* AgSn4 (P4/nbm), (101)-oriented surface, thickness t = 6.6 Å: LDA work function Φ 4.38 eV